1. gallium mononitride: DFT-r2SCAN unit cell volume (Z = 2) 45.44 Å³, volume per atom 11.36 Å³
2. Al2ZrO5 (Cmcm, orthorhombic): DFT-PBEsol unit cell volume 356.3 Å³, number of atoms in the cell 32